Simulation summary

r²SCAN predicts that Pt4AuZn (P4/mmm) has an interband ε2 at 3 eV of 11 and an interband ε2 at 5 eV of 5.9.